First-principles data

C14H13BrClN3O3 in P-1 was studied in r2SCAN+rVV10, where its unit cell volume equals 714.0 Å³, its number of atoms in the cell equals 70 and its volume per atom equals 10.20 Å³.
Within PBEsol, Ag2GeSeS2 in Cmc21 is found to have a unit cell volume (24 atoms) of 545.3 Å³.
Within MACE-MPA-0 (machine-learned potential), LaO₈Si₂Ta in I4̄m2, No. 119 is found to have a unit cell volume (Z = 2) of 290.4 Å³.
Within r2SCAN, AgTlTe2 in I-4m2 is found to have a unit cell volume (Z = 2) of 239.7 Å³.
BiInPd in P6₃mc, No. 186 was studied in r2SCAN+rVV10, where its unit cell volume equals 143.9 Å³ and its number of atoms in the cell equals 6.
NiPdRu₂Si₈ in P2/m, No. 10 was studied in PBEsol, where its unit cell volume equals 175.1 Å³ and its number of formula units Z equals 1.
hafnia in P4₂/nmc, No. 137 was studied in PBEsol, where its unit cell volume equals 65.37 Å³, its number of formula units Z equals 2 and its volume per atom equals 10.90 Å³.
Within r2SCAN, O₆ScSr₂Zr in P2₁/c, No. 14 is found to have a unit cell volume of 276.2 Å³ and a number of atoms in the cell of 20.
Within SevenNet-l3i5 (machine-learned potential), ZrSi3O8 in P3m1 is found to have a unit cell volume of 243.5 Å³, a number of atoms in the cell of 12 and a volume per atom of 20.29 Å³.
Within PET-MAD-S 1.6 (machine-learned potential), La₄SbTe₃ in C2/m, No. 12 is found to have a unit cell volume (16 atoms) of 546.6 Å³ and a volume per atom of 34.16 Å³.
Within r2SCAN+rVV10, cadmium(II) hydroxide in Cmc2₁, No. 36 is found to have a unit cell volume of 190.4 Å³ and a number of atoms in the cell of 20.
Within HSEsol+SOC, Cs₂F₄Zn in I4/mmm, No. 139 is found to have a unit cell volume of 256.6 Å³, a number of formula units Z of 2 and a volume per atom of 18.33 Å³.
Within r2SCANh, orthorhombic antimony triselenide in Pnma, No. 62 is found to have a unit cell volume of 587.4 Å³, a number of atoms in the cell of 20 and a volume per atom of 29.37 Å³.
Within LDA, 1T-niobium ditelluride in P3̄m1, No. 164 is found to have a unit cell volume of 73.32 Å³ and a number of formula units Z of 1.
SrI2 in Pnma was studied in PBE+D4, where its unit cell volume (12 atoms) equals 504.0 Å³ and its volume per atom equals 42.00 Å³.
Within PBE, β-lithium aluminide is found to have a unit cell volume of 258.0 Å³ and a number of atoms in the cell of 16.